formula & symmetry & theory & average Bader volume of Cs [Å3] & average Bader volume of K [Å3] & average Bader volume of U [Å3] & average Bader volume of Te [Å3] \\
\hline
CsK3U2Te6 & C2/m & r²SCAN+rVV10 & 39.1 & 23.3 & 23.5 & 52.2 \\